We ran r2SCAN+rVV10 on Sr2Ru3O10(110)/hexagonal MoTe2(0001) and found that its shortest distance across is 2.76 Å and its interface dipole is 0.494 eV.
When In(110)/HgCdO2(100) is calculated with r2SCAN+rVV10, the shortest distance across is 2.20 Å and the interface dipole is -0.404 eV.
We ran r2SCAN+rVV10 on SiO2(001) (P41212)/GdTaO4(11-1) and found that its shortest distance across is 1.65 Å.
When Nb2Se3(10-1)/CdSiAs2(110) is calculated with r2SCAN+rVV10, the shortest distance across is 2.59 Å and the interface dipole is 0.0802 eV.